Computed values

- Th6As2P3S (space group C2/m): r2SCAN+rVV10 unit cell volume 609.6 Å³, number of atoms in the cell 24
- NbMo2C2 (space group R-3m): OFR2 unit cell volume (hexagonal axes) 178.7 Å³, number of atoms in the cell 15, volume per atom 11.91 Å³
- B2 LaIn: BEEF-vdW cell volume 63.16 Å³, number of atoms in the cell 2, volume per atom 31.58 Å³
- HfSeTe (space group P3m1): BEEF-vdW volume of the conventional unit cell 270.0 Å³, number of atoms in the cell 9
- TaNbWMo (space group P4222): r2SCAN unit-cell volume 267.6 Å³, number of formula units Z 4
- V4AlTe8 (space group F-43m): SevenNet-0 (machine-learned potential) volume of the unit cell (Z = 4) 1429 Å³
- ScPb2BiO6 (space group P4/mmm): PBEsol conventional cell volume (Z = 1) 140.9 Å³
- Ru3Pt (space group R-3m): r2SCAN conventional cell volume (hexagonal axes) 670.1 Å³, number of formula units Z 12